First-principles data

Crystal	Symmetry	Functional	Result
ordered Zr0.5Ti0.5O2	P1, #1	r²SCAN	unit-cell volume 263.5 Å³; number of atoms in the cell 24; volume per atom 10.98 Å³
TaNi2Rh	Amm2, #38	r²SCAN+rVV10	unit-cell volume (Z = 4) 204.3 Å³
Co2Zn2Ge	P4/mbm, #127	r²SCAN	unit-cell volume 132.1 Å³; number of atoms in the cell 10
MnNiZnCd5	Amm2, #38	PET-OMat-S (machine-learned potential)	unit-cell volume (16 atoms) 281.4 Å³
Ga2PAs	Pmn21	revPBE+D3(BJ)	unit-cell volume 172.5 Å³; number of atoms in the cell 8; volume per atom 21.56 Å³
CaYPd6Au4	Immm, #71	HSE	unit-cell volume 455.0 Å³; number of formula units Z 2
C8H6S2	P21/c	HSE06+D3(BJ)	unit-cell volume 367.9 Å³; number of atoms in the cell 32
FrLiMnSe2	I-4m2, #119	r²SCAN+rVV10	unit-cell volume 270.2 Å³; number of formula units Z 2; volume per atom 27.02 Å³
CdFeF5	Immm, #71	r²SCAN+U	unit-cell volume 203.4 Å³; number of atoms in the cell 14
Mg2CdZnTe4	Amm2, #38	r²SCAN+rVV10	unit-cell volume 517.2 Å³; number of formula units Z 2
Mo3S7I4	R3	r²SCAN	unit-cell volume (hexagonal axes, 42 atoms) 1268 Å³
VAu4	I4/mmm, #139	HSE	unit-cell volume 166.0 Å³; number of atoms in the cell 10
Zn4C4PN7	P1	GGA-PBEsol	unit-cell volume 225.4 Å³; number of formula units Z 1; volume per atom 14.09 Å³
trisodium antimonate	P2/c, #13	HSE	unit-cell volume (16 atoms) 195.4 Å³; volume per atom 12.21 Å³
chalcopyrite copper indium ditelluride	-	r²SCAN	unit-cell volume 485.1 Å³; number of atoms in the cell 16
Ga2AlP3	P3m1, #156	PET-MAD-S 1.6+D3(BJ) (machine-learned potential)	unit-cell volume (6 atoms) 120.2 Å³